Computed values

## lutetium platinum boride (LuPtB3) in Cmcm, (131) slab
r2SCAN results
remark: on (131), O next to Lu, H to B and Lu
Ea(H2O* dissociation, r2SCAN): 0.17 eV
r2SCAN transition-state energy for H2O dissociation: -0.84 eV
H2O dissociated-state energy with the fragments next to each other (r2SCAN meta-GGA): -2.20 eV

## cerium nickel ruthenium boride (CeNiRu2B2) in Cmmm, (201) slab
r2SCAN results
remark: on (201), O next to Ce and Ru, H to Ru
Ea(H2O* dissociation, r2SCAN): 0.28 eV
r2SCAN transition-state energy for H2O dissociation: -0.604 eV